Computed values

Task: estimate the r²SCAN+U+rVV10 result for O1-nickel(IV) oxide (P$\bar{3}$m1) (at 600 K).
Answer: median heat-carrier speed in the least thermally conductive direction 1.5 km s⁻¹ and median lifetime of the phonons responsible for heat conduction along the hardest heat-flow direction 18 ps